Computed values

Formula, Symmetry, Theory, Result
ordered Sr1.5Ca0.5N, C2/m, r2SCAN+rVV10, E_exf per unit area 62.9 meV/Å²; E_exf 256 meV per atom; exfoliation energy for a more favorable stacking order 63.2 meV/Å²; density of states D(E_F) of the free-standing layer 0.47 per eV per atom; monolayer work function 3.56 eV
bismuth phosphide (BiP), C2/m, r2SCAN+rVV10, E_exf per unit area 29.3 meV/Å²; E_exf 143 meV per atom; density of states D(E_F) of the free-standing layer 0.11 per eV per atom; monolayer work function 4.14 eV; monolayer thickness between outermost atomic centers 2.87 Å
MnTe3, P21/c, r2SCAN+rVV10, E_exf per unit area 20.2 meV/Å²; E_exf 83 meV per atom; monolayer work function 4.95 eV; monolayer thickness between outermost atomic centers 4.16 Å; bulk interlayer spacing 7.13 Å
TeSe4, Cc, r2SCAN+rVV10, E_exf per unit area 13.0 meV/Å²; E_exf 64 meV per atom; exfoliation energy for a more favorable stacking order 16.0 meV/Å²
C5H6O6U, P21/c, r2SCAN+rVV10, E_exf per unit area 14.5 meV/Å²; E_exf 34 meV per atom; ionization potential of the 2D sheet 7.76 eV
TaNCl, R-3m, r2SCAN+rVV10, E_exf per unit area 17.2 meV/Å²
TaMnTe4, C2/m, r2SCAN+rVV10, E_exf per unit area 22.0 meV/Å²; E_exf 94 meV per atom; density of states D(E_F) of the free-standing layer 0.38 per eV per atom; monolayer work function 4.86 eV; monolayer total magnetic moment 3.97 μB per formula unit
MoNb2Te6, C2/m, r2SCAN+rVV10, E_exf per unit area 22.9 meV/Å²; E_exf 88 meV per atom; exfoliation energy for a more favorable stacking order 24.3 meV/Å²; density of states D(E_F) of the free-standing layer 0.31 per eV per atom; monolayer work function 4.94 eV
HgRbCs, R3m, vdW-DF-cx, E_exf per unit area 15.1 meV/Å²
UK2Br6, P-31m, r2SCAN+rVV10, E_exf per unit area 7.2 meV/Å²; E_exf 44 meV per atom; exfoliation energy for a more favorable stacking order 8.4 meV/Å²
hafnium trisulfide (HfS3), P21/m, r2SCAN+rVV10, E_exf per unit area 20.9 meV/Å²; exfoliation energy excluding the vdW contribution 4.73 meV/Å²
MoTaS4, Pm, r2SCAN+rVV10, E_exf per unit area 24.3 meV/Å²; E_exf 75 meV per atom; ionization potential of the 2D sheet 6.24 eV
ScSe3, P21/m, optB86b-vdW, E_exf per unit area 23.2 meV/Å²
Bi2Te3, P-3m1, r2SCAN+rVV10, E_exf per unit area 17.4 meV/Å²; E_exf 58 meV per atom; exfoliation energy for a more favorable stacking order 19.2 meV/Å²
V2MgBr6, C2/m, r2SCAN+U+rVV10, E_exf per unit area 12.9 meV/Å²; E_exf 53 meV per atom; ionization potential of the 2D sheet 6.03 eV; 1L electron affinity 2.81 eV
NiBa2Ge, R3m, r2SCAN+rVV10, E_exf per unit area 33.8 meV/Å²; E_exf 135 meV per atom; density of states D(E_F) of the free-standing layer 0.41 per eV per atom; monolayer work function 2.74 eV; monolayer total magnetic moment 0.16 μB per formula unit
CaSeO4·2H2O, C2/c, r2SCAN+rVV10, E_exf per unit area 41.9 meV/Å²; E_exf 58 meV per atom; ionization potential of the 2D sheet 7.04 eV; 1L electron affinity 1.96 eV; monolayer thickness between outermost atomic centers 6.98 Å
InAu2CuO6, C2/c, r2SCAN+rVV10, E_exf per unit area 35.2 meV/Å²; E_exf 131 meV per atom; rigid-layer exfoliation energy 44.6 meV/Å²
LaIBrF, R3m, r2SCAN+rVV10, E_exf per unit area 12.2 meV/Å²; E_exf 48 meV per atom; vacuum level shift ΔE_vac across the layer 0.02 eV; monolayer thickness between outermost atomic centers 4.19 Å
HfPoS, P3m1, r2SCAN+rVV10, E_exf per unit area 19.1 meV/Å²; E_exf 80 meV per atom; density of states D(E_F) of the free-standing layer 0.25 per eV per atom; energy overlap between the valence and conduction bands of a single layer 0.22 eV; vacuum level shift ΔE_vac across the layer 0.36 eV
MnCo5MgO12, P1, r2SCAN+U+rVV10, E_exf per unit area 25.2 meV/Å²; E_exf 27 meV per atom; vacuum level shift ΔE_vac across the layer 0.09 eV; monolayer thickness between outermost atomic centers 6.75 Å; layer strain upon isolation from the bulk 0.0 %
WVSb, I4/mmm, r2SCAN+rVV10, E_exf per unit area 34.0 meV/Å²; E_exf 58 meV per atom; exfoliation energy for a more favorable stacking order 42.8 meV/Å²; density of states D(E_F) of the free-standing layer 0.43 per eV per atom; monolayer work function 4.64 eV
Sb2AsS2, C2/m, r2SCAN+D4, E_exf per unit area 28.7 meV/Å²; exfoliation energy excluding the vdW contribution 14.9 meV/Å²
zirconium tetrafluoride (ZrF4), I4/mmm, r2SCAN+rVV10, E_exf per unit area 40.6 meV/Å²; exfoliation energy excluding the vdW contribution 26.78 meV/Å²